Cd3SSe2 (space group Cc, monoclinic), Mg in an interstitial position (Mg_i)
functional: a hydrogen-like model (on r2SCAN+rVV10's band mass)
remark: a hydrogen-like estimate
defect's deepest level, from the nearer band edge: 0.07 eV